Task: estimate the hybrid DFT (HSE06) result for MnIr [Pmma, #51] (remark: doubtful: it relaxed to a cell whose proportions differ from the given one's by over 8%).
Answer: volume of the unit cell 57.60 Å³ and number of formula units Z 2

Task: estimate the r2SCAN+rVV10 result for Gd2Hg [Pnma].
Answer: unit cell volume (Z = 4) 334.9 Å³

Task: estimate the HISS result for YAg2Si2 [I4/mmm, #139].
Answer: cell volume 183.5 Å³ and number of formula units Z 2

Task: estimate the rev-vdW-DF2 result for Mg2Hg2SSeTe2 [P4mm].
Answer: unit-cell volume 196.5 Å³ and number of atoms in the cell 8

Q: What does GAM give for Ba2CuSeO6 [Fm-3m, #225]?
A: The volume of the conventional unit cell is 550.1 Å³, the number of formula units Z is 4 and the volume per atom is 13.75 Å³.

Task: estimate the hybrid DFT (HSE06) result for HfPdSi [Pnma].
Answer: volume of the conventional unit cell (Z = 4) 192.6 Å³ and volume per atom 16.05 Å³

Task: estimate the DFT (r2SCAN) result for HfWO5 [Pmn21, #31].
Answer: unit-cell volume (Z = 2) 198.8 Å³

Q: What does MACE-MPA-0 (machine-learned potential) give for CuAlSi2O6 [C2/c, #15]?
A: The unit cell volume is 574.6 Å³ and the number of formula units Z is 4.

Task: estimate the DFT (r2SCAN) result for RaSrP6 [Cm].
Answer: conventional cell volume 390.9 Å³ and number of atoms in the cell 16

Task: estimate the DFT (r2SCAN) result for Lu3InO6 [R-3, #148].
Answer: cell volume (hexagonal axes) 831.8 Å³ and number of atoms in the cell 60

Q: What does rev-vdW-DF2 give for Ge3Si5C8 [P3m1]?
A: The unit cell volume is 188.9 Å³ and the number of formula units Z is 1.

Q: What does DFT (r2SCAN) give for Ti6HfNb2In3 [Cmmm, #65]?
A: The cell volume V (24 atoms) is 448.2 Å³.

Q: What does DFT-PBEsol give for germanium carbide (GeC) [Cm, #8]?
A: The volume of the conventional unit cell (Z = 8) is 196.7 Å³.

Q: What does r2SCAN+rVV10 give for LiBe5NOF12 [P1, #1]?
A: The cell volume is 230.4 Å³ and the number of atoms in the cell is 20.

Task: estimate the MACE-MPA-0 (machine-learned potential) result for Hf3ZrO8 [P-42m, #111].
Answer: unit cell volume 136.9 Å³, number of formula units Z 1 and volume per atom 11.41 Å³

Q: What does DFT (r2SCAN) give for Mg2ZrO3 [R-3, #148]?
A: The volume of the conventional unit cell (hexagonal axes, Z = 18) is 1173 Å³.

Q: What does rev-vdW-DF2 give for In2GaS4 [P21/m]?
A: The unit-cell volume is 297.9 Å³ and the number of atoms in the cell is 14.

Task: estimate the hybrid DFT (HSE06) result for CdGeTeO6 [P312, #149].
Answer: cell volume V (9 atoms) 107.9 Å³

Q: What does r2SCAN+U give for Fe4Mo3O14 [P42/mnm]?
A: The cell volume V is 466.2 Å³ and the number of formula units Z is 2.

Task: estimate the PET-OMat-S (machine-learned potential) result for FeCoHfSi2 [I-4m2, #119].
Answer: unit cell volume (10 atoms) 134.8 Å³

Q: What does DFT (r2SCAN) give for HfCuGa2 [Cmcm]?
A: The unit cell volume (16 atoms) is 250.3 Å³ and the volume per atom is 15.64 Å³.

Task: estimate the DFT (LDA) result for CaZrO3 [R-3].
Answer: cell volume (hexagonal axes) 393.3 Å³ and number of formula units Z 6

Q: What does DFT (LDA) give for PtOSe [P3m1, #156]?
A: The unit cell volume is 42.51 Å³ and the number of atoms in the cell is 3.

Task: estimate the MACE-MPA-0 (machine-learned potential) result for Li4Mg2SiGeO8 [Pm, #6].
Answer: unit cell volume 175.7 Å³ and number of atoms in the cell 16